Simulation summary

DFT-PBE gives trigonal Mg₅ZnO₆ (space group P31m, trigonal) a volume of the conventional unit cell (Z = 1) of 146.8 Å³.

DFT-HSE06 predicts that trigonal PdCu₂ (space group P3̄m1, trigonal) has a conventional cell volume of 39.41 Å³, a number of atoms in the cell of 3 and a volume per atom of 13.14 Å³.

r²SCAN+SOC predicts that TaSiP (space group P4/nmm) has a cell volume of 90.43 Å³ and a number of formula units Z of 2.

r²SCAN+U gives cubic SrVO3 (space group Pm-3m) a unit cell volume (Z = 1) of 56.80 Å³.

DFT-PBEsol predicts that orthorhombic Cr₃Hf₂ZrN₆ (space group Amm2, orthorhombic) has a volume of the conventional unit cell (Z = 2) of 246.5 Å³.

PET-OMat-S (machine-learned potential) predicts that rhombohedral In₅N₂PAs₂ (space group R3m, rhombohedral) has a unit cell volume (hexagonal axes) of 694.2 Å³ and a number of formula units Z of 3.

DFT-PBEsol gives rhombohedral LaCr₁₂B₆ (space group R3̄m, rhombohedral) a volume of the unit cell (hexagonal axes) of 612.8 Å³, a number of atoms in the cell of 57 and a volume per atom of 10.75 Å³.

r²SCAN+rVV10 gives triclinic CH₆N₆O₅ (space group P1̄, triclinic) a volume of the unit cell of 304.6 Å³ and a number of atoms in the cell of 36.

DFT-r2SCAN gives L21-Ni₂TiAl a volume of the conventional unit cell (16 atoms) of 199.8 Å³.

r²SCAN+D4 gives monoclinic SbAsTe (space group Pc, monoclinic) a cell volume V (Z = 2) of 181.8 Å³.

DFT-r2SCAN gives hexagonal Li₂CaO₂ (space group P6₃/mmc, hexagonal) a conventional cell volume (10 atoms) of 103.6 Å³.

DFT-r2SCAN gives monoclinic Nb₃MoAs₆ (space group Cm, monoclinic) a unit-cell volume (20 atoms) of 376.5 Å³.

DFT-r2SCAN gives cubic FrRbLuInI₆ (space group F4̄3m, cubic) a cell volume V (Z = 4) of 1975 Å³.

MACE-MPA-0 (machine-learned potential) predicts that CdHgSTe (space group R3m) has a unit-cell volume (hexagonal axes, 12 atoms) of 382.6 Å³ and a volume per atom of 31.88 Å³.

DFT-PBEsol gives tetragonal Ta₄Nb₂Mo₅W (space group I4/mmm, tetragonal) a volume of the conventional unit cell (Z = 2) of 392.1 Å³.

DFT-HSE06 gives TiSb2 (space group I4/mmm) a unit cell volume (Z = 2) of 125.2 Å³.

HISS gives hexagonal CoAl₂ (space group P6̄2m, hexagonal) a conventional cell volume (Z = 3) of 112.2 Å³.

DFT-PBE predicts that Cs5Sr2Sb3 (space group I4/mmm) has a unit cell volume (20 atoms) of 1001 Å³.

HSEsol gives Cs2PbF6 (space group P-62m) a volume of the unit cell of 154.1 Å³ and a number of atoms in the cell of 9.

DFT-PBEsol gives trigonal RbCaSbBr₆ (space group P312, trigonal) a unit-cell volume (Z = 1) of 346.1 Å³.

r²SCAN+rVV10 gives RbAgH3 (space group I4/mmm) a unit-cell volume of 299.4 Å³ and a number of atoms in the cell of 20.

DFT-HSE06 gives rhombohedral lutetium oxide fluoride (LuOF) (space group R3̄m, rhombohedral) a unit cell volume (hexagonal axes, Z = 6) of 225.6 Å³.

r²SCAN+U+rVV10 gives rhombohedral CsMnCl₄ (space group R3̄, rhombohedral) a cell volume (hexagonal axes) of 1554 Å³, a number of atoms in the cell of 54 and a volume per atom of 28.77 Å³.

AM05 gives hexagonal YNi₃Si₂ (space group P6/mmm, hexagonal) a unit-cell volume (6 atoms) of 81.20 Å³ and a volume per atom of 13.53 Å³.